First-principles data

Calculations on Y2NiF8 in C2/m, #12 with r2SCAN+U yield a n(Y 4d) per atom summed over filled states of 0.9, a mean energy of the filled yttrium 4d states measured from the valence band edge of -3.79 eV, a n(Ni 3d) per atom summed over filled states of 8.1, a mean energy of the filled nickel 3d states measured from the valence band edge of -1.46 eV, a n(F 2p) per atom summed over filled states of 5.6 and a mean energy of the filled fluorine 2p states measured from the valence band edge of -3.06 eV.